Calculated properties

Compound	Symmetry	System	Theory	r2SCAN+U BTE 4ph share of heat-carrying phonon scattering at T = 900 K [%]	Phonon mean free path at 50% cumulative lattice thermal conductivity at 900 K (BTE, r2SCAN+U) [nm]
Ni14Mg15O32	R32, No. 155	temperature: 900	r2SCAN+U	7.4	23.9